Computed values

When CoAg (Cmmm, No. 65) is calculated with PBE, the volume of the conventional unit cell is 59.00 Å³, the number of formula units Z is 2 and the volume per atom is 14.75 Å³.
We ran r2SCAN on Au2Ga2Sb (P-3m1, No. 164) and found that its volume of the conventional unit cell is 104.1 Å³ and its number of formula units Z is 1.
We ran PBE on Tl3F2Br (P-6m2, No. 187) and found that its volume of the conventional unit cell (Z = 1) is 162.6 Å³.
We ran optB88-vdW on Cd4N2BrI (R-3m, No. 166) and found that its volume of the conventional unit cell (hexagonal axes) is 484.7 Å³ and its number of formula units Z is 3.
When rock-salt RbCl is calculated with PBE+D3, the volume of the conventional unit cell is 307.1 Å³, the number of atoms in the cell is 8 and the volume per atom is 38.39 Å³.
We ran r2SCAN on Ta2Si3 (C2/m) and found that its volume of the conventional unit cell (10 atoms) is 149.7 Å³.
When HfTi2Sb (P4_2/mmc, No. 131) is calculated with r2SCAN, the volume of the conventional unit cell (Z = 2) is 153.9 Å³.
When perovskite YGaO3 is calculated with MACE-MPA-0+D3(BJ) (machine-learned potential), the volume of the conventional unit cell (20 atoms) is 223.4 Å³.
When C4Cl6 (C2/m, No. 12) is calculated with PET-MAD-S 1.6+D3(BJ) (machine-learned potential), the volume of the conventional unit cell (Z = 2) is 503.4 Å³ and the volume per atom is 25.17 Å³.
When K4HCl3 (Pm-3m, No. 221) is calculated with PET-OMAD-S (machine-learned potential), the volume of the conventional unit cell (8 atoms) is 234.0 Å³.
When Cs2TaOCl5 (I4mm, No. 107) is calculated with PBEsol, the volume of the conventional unit cell is 525.3 Å³ and the number of atoms in the cell is 18.
When Ca2Ti3PbO10 (P-1) is calculated with r2SCAN, the volume of the conventional unit cell is 211.1 Å³ and the number of atoms in the cell is 16.
When Tl3WO3F3 (R-3, No. 148) is calculated with r2SCAN+rVV10, the volume of the conventional unit cell (hexagonal axes) is 1069 Å³, the number of formula units Z is 6 and the volume per atom is 17.82 Å³.
When B1 InN is calculated with r2SCAN, the volume of the conventional unit cell (8 atoms) is 100.9 Å³.
When Mg3La3Cu3As2P4 (Cm) is calculated with PBEsol, the volume of the conventional unit cell is 618.7 Å³ and the number of atoms in the cell is 30.
When Sr4MgZn3Ge4 (Pmm2, No. 25) is calculated with PBEsol, the volume of the conventional unit cell is 292.8 Å³ and the number of formula units Z is 1.
When Al2RuO5 (C2/c, No. 15) is calculated with r2SCAN+U, the volume of the conventional unit cell is 1485 Å³ and the number of atoms in the cell is 160.
When K2TlS2 (Cmc2_1, No. 36) is calculated with r2SCAN+rVV10, the volume of the conventional unit cell (Z = 4) is 583.8 Å³ and the volume per atom is 29.19 Å³.
We ran MEAM (force field) on Ni3Pd (Fm-3m, No. 225) and found that its volume of the conventional unit cell is 193.0 Å³, its number of formula units Z is 4 and its volume per atom is 12.06 Å³.
We ran r2SCAN on Sc3Rh4Al (P4/nmm, No. 129) and found that its volume of the conventional unit cell (Z = 2) is 250.4 Å³.
We ran r2SCAN on Ba2Lu2O5 (C2/m, No. 12) and found that its volume of the conventional unit cell (Z = 2) is 322.3 Å³.
When ZnS (P3m1, No. 156) is calculated with Stillinger-Weber (force field), the volume of the conventional unit cell is 395.0 Å³ and the number of atoms in the cell is 20.
We ran r2SCAN on HgNiO2 (R-3m, No. 166) and found that its volume of the conventional unit cell (hexagonal axes, Z = 3) is 152.6 Å³.
When BeMnS2 (I-42d, No. 122) is calculated with WC, the volume of the conventional unit cell (Z = 4) is 266.8 Å³.
We ran r2SCAN+rVV10 on Au3BS3 (P-1, No. 2) and found that its volume of the conventional unit cell (14 atoms) is 325.4 Å³.
When Mg2AgGaS4 (I-42m) is calculated with PBEsol, the volume of the conventional unit cell (Z = 2) is 347.3 Å³.
When CdAl4 (R-3m, No. 166) is calculated with PBEsol, the volume of the conventional unit cell (hexagonal axes) is 260.7 Å³ and the number of atoms in the cell is 15.
When HfOsAs (Pnma, No. 62) is calculated with r2SCAN, the volume of the conventional unit cell is 195.7 Å³, the number of formula units Z is 4 and the volume per atom is 16.31 Å³.
When L12 PuPt3 is calculated with HSE06 (remark: doubtful), the volume of the conventional unit cell (Z = 1) is 70.00 Å³.
We ran LDA on TiV2Ga4 (I4/mmm, No. 139) and found that its volume of the conventional unit cell (Z = 2) is 197.9 Å³.
When VOF (P2/m, No. 10) is calculated with r2SCAN+U, the volume of the conventional unit cell (9 atoms) is 97.11 Å³.
We ran r2SCAN+rVV10 on CoB31N32 (C2, No. 5) and found that its volume of the conventional unit cell (128 atoms) is 1157 Å³ and its volume per atom is 9.040 Å³.